Computed values

We ran MS-B86bl on CsVCl6 in F-43m and found that its volume of the unit cell is 1360 Å³ and its number of atoms in the cell is 32. When ZrTi2Ru3 in P4/mmm is calculated with OFR2, the unit cell volume (Z = 1) is 91.08 Å³ and the volume per atom is 15.18 Å³. We ran r2SCAN on Sr4N2Te in C2/m, monoclinic and found that its volume of the conventional unit cell is 412.3 Å³ and its number of formula units Z is 2. When ZrCoSn in P-62m is calculated with r2SCAN, the volume of the unit cell (Z = 3) is 158.8 Å³. We ran PBEsol on Pb4SeS2Te in Cmmm, orthorhombic and found that its cell volume (16 atoms) is 454.0 Å³. When Ti3Te4 in P63/m is calculated with LDA, the conventional cell volume is 345.7 Å³ and the number of formula units Z is 2. We ran optB88-vdW on wurtzite cadmium telluride in P63mc, hexagonal and found that its unit-cell volume (Z = 2) is 146.3 Å³ and its volume per atom is 36.57 Å³. When barium hafnium sulfide (BaHfS3) in Pnma, orthorhombic is calculated with r²SCAN+rVV10, the unit cell volume (20 atoms) is 487.2 Å³.